Computed values

With r²SCAN+rVV10 with HSE06 band edges, we obtain for a substitutional O impurity at the P site in In4AsP3 (space group P-43m) a zero-phonon line energy E_ZPL for capture of a hole by the defect with charge 0 of 0.97 eV, a dFC (hole capture, initial charge state 0) of 0.14 eV, an average phonon energy for hole capture in charge state 0 of 26 meV, a lower bound on the Huang–Rhys factor S for hole capture in charge state 0 of 5.5, a classical energy barrier for hole capture by multiphonon emission at charge 0 of 1.19 eV and a photoluminescence peak energy for radiative recombination of a valence-band hole with the defect in charge state 0 of 0.83 eV.

Calculations on Mg2Cd3S3Se2 (space group R3m) with PBEsol+D3 yield an average electron effective mass of 0.14 m0.

Calculations on Ni2TiO4 (space group Fd-3m) with r²SCAN+U yield a maximum local magnetic moment of 1.69 Bohr magnetons, a spontaneous magnetization of 0.64 T and a FM stabilisation energy against the most favourable competing order of 1 meV per magnetic atom.

With r2SCAN, we obtain for Mg3V2O8 (magnesium orthovanadate) (space group Cmce) a Pugh's ratio B/G of 1.71, a compressional wave velocity of 7.82 km/s, a transverse sound velocity of 4.48 km/s, a Debye sound velocity vD of 4.98 km/s, a Debye temp. of 667 K and a theoretical minimum κL of 1.9 W m-1 K-1.

With r2SCAN, we obtain for WMoCr2 (space group P4/mmm) a relative change in magnetic moment per unit volumetric strain, (dM/M)/(dV/V) of 14.3 and an inverse volume compressibility of 264 GPa.

Calculations on Sr2PbTe3 (space group Immm) with r²SCAN shifted to the HSE06 gap+SOC yield a refractive index at 589 nm for light polarized along a of 3.52, a nb(589 nm) of 4.14 and a refractive index at 589 nm for light polarized along c of 3.30.

Calculations on NaPuCl5 (space group C2/c) with r²SCAN+U yield a magnetic moment of 0.57 μB/atom.

With HSE06+SOC, we obtain for free carriers (electrons) in VO(AsO4) (vanadyl arsenate) (space group Pnma) (remark: The electrons are so heavy that they may hop rather than move in bands, which the calculation assumes) a Seebeck coefficient (1e+18 cm⁻³ doping, 300 K) of -724 μV K⁻¹, a Seebeck coefficient (1e+19 cm⁻³ doping, 300 K) of -526 μV K⁻¹, a Seebeck coefficient (1e+20 cm⁻³ doping, 300 K) of -327 μV K⁻¹ and a Seebeck coefficient (1e+21 cm⁻³ doping, 300 K) of -132 μV K⁻¹.